| compound | symmetry | method | result |
|---|---|---|---|
| Bi3SbO7 | No. 20 | r2SCAN | Sb 5p orbital occupancy per atom 1.1; barycentre of the filled part of the Sb 5p band referenced to the valence band edge E_v -5.44 eV; O 2p orbital occupancy per atom 5.0; barycentre of the filled part of the O 2p band referenced to the valence band edge E_v -3.07 eV |
| Te | No. 221 | r2SCAN+rVV10 | smallest tellurium–tellurium separation d_min 3.17 Å |